DFT-r2SCAN predicts that BeCN2 (space group I-4m2, #119) has an ordinary refractive index of 1.627 and a n (E ∥ c) of 2.277.
DFT-r2SCAN predicts that K2CaZr(C2O4)4·8H2O (space group I-4, #82) has an ordinary refractive index of 1.551 and a n (E ∥ c) of 1.549.